Crystal & Symmetry & Theory & Result \\
\hline
LiNi2MnO6 & C2 & r²SCAN+U & density 4.48 g/cm³ \\
KBaPtAs & Pnma & r²SCAN+rVV10 & density 6.94 g/cm³; energy above competing phases 52 meV/atom; cohesive energy 3.93 eV/atom; states at Fermi level 0.11 per eV per atom \\